Q: What does DFT-PBEsol give for ordered Hf$_{0.5}$Zr$_{0.25}$Ti$_{0.25}$N in I$\bar{4}$m2, no. 119?
A: The conventional cell volume is 177.1 Å³ and the number of atoms in the cell is 16.

Q: What does DFT-r2SCAN give for MgAl$_2$SiO$_6$ in R$\bar{3}$, no. 148?
A: The volume of the conventional unit cell (hexagonal axes) is 510.6 Å³, the number of formula units Z is 6 and the volume per atom is 8.510 Å³.

Task: estimate the DFT-PBEsol result for GaAlBNAs$_2$ in Cm, no. 8.
Answer: unit cell volume (24 atoms) 377.4 Å³

Task: estimate the DFT-r2SCAN result for face-centered cubic platinum.
Answer: volume of the conventional unit cell 61.68 Å³ and number of atoms in the cell 4

Q: What does DFT-r2SCAN give for Cd$_2$STe in I$\bar{4}$2d, no. 122?
A: The cell volume is 478.7 Å³, the number of formula units Z is 4 and the volume per atom is 29.92 Å³.

Q: What does PET-MAD-S 1.6 (machine-learned potential) give for Li2In3Sn2Pb in Pmmm?
A: The cell volume V (8 atoms) is 194.0 Å³.

Q: What does r2SCAN0 give for alpha-lanthanum dicarbide?
A: The unit cell volume is 102.2 Å³, the number of atoms in the cell is 6 and the volume per atom is 17.04 Å³.

Task: estimate the DFT-r2SCAN result for ullmannite-type IrBiS.
Answer: volume of the conventional unit cell (Z = 4) 236.6 Å³

Task: estimate the rev-vdW-DF2 result for BaBi$_2$O$_4$ in R$\bar{3}$m, no. 166.
Answer: volume of the unit cell (hexagonal axes, Z = 3) 431.8 Å³

Task: estimate the r2SCAN+rVV10 result for Ti3PtN in Cmcm.
Answer: cell volume 271.4 Å³ and number of formula units Z 4

Task: estimate the DFT-PBEsol result for Mg$_4$CdCoO$_6$ in P$\bar{3}$m1, no. 164.
Answer: volume of the unit cell 118.5 Å³, number of atoms in the cell 12 and volume per atom 9.877 Å³

Task: estimate the DFT-PBEsol result for MnFeNi$_6$ in Fm$\bar{3}$m, no. 225.
Answer: volume of the conventional unit cell 343.1 Å³, number of formula units Z 4 and volume per atom 10.72 Å³